Computed values

At the r²SCAN level, ScRu2P2 (No. 139) shows a conventional cell volume (Z = 2) of 146.7 Å³.
At the GGA-PBEsol level, ScTiTe2 (P-3m1) shows a conventional cell volume of 89.28 Å³ and a number of formula units Z of 1.
At the r²SCAN level, KCd4ScTe6 (No. 164) shows a conventional cell volume of 414.8 Å³, a number of formula units Z of 1 and a volume per atom of 34.57 Å³.
At the r²SCAN level, AgInSe2 (No. 166) shows a conventional cell volume (hexagonal axes, Z = 3) of 270.7 Å³.
According to HSE, Cs2Mn6GeS5 (No. 42) has a conventional cell volume of 1634 Å³, a number of formula units Z of 4 and a volume per atom of 29.18 Å³.
At the PET-OMat-S (machine-learned potential) level, V5Cu (No. 65) shows a conventional cell volume of 158.6 Å³ and a number of formula units Z of 2.
According to Stillinger-Weber (force field), zinc-blende CdSe (No. 216) has a conventional cell volume (8 atoms) of 221.4 Å³.
At the GGA-PBEsol level, YSc4InN6 (No. 99) shows a conventional cell volume of 144.1 Å³, a number of atoms in the cell of 12 and a volume per atom of 12.01 Å³.